Calculated properties

According to DFT (PBEsol), Ti5Au (Cmmm) has a unit-cell volume of 197.5 Å³ and a number of atoms in the cell of 12.

According to DFT (PBE), beta-Sn (I41/amd) has a volume of the conventional unit cell of 112.6 Å³, a number of atoms in the cell of 4 and a volume per atom of 28.16 Å³.

According to DFT-LDA, RbICl (P-1, #2) (remark: doubtful) has a unit cell volume (6 atoms) of 215.1 Å³.

According to DFT (PBE), NbFeAs (Pnma, #62) has a cell volume of 168.7 Å³, a number of atoms in the cell of 12 and a volume per atom of 14.06 Å³.